Calculated properties

crystal & symmetry & functional & volume of the conventional unit cell (24 atoms) [Å³] \\
\hline
Cd2P3Cl & C2/c & r²SCAN+rVV10 & 532.8 \\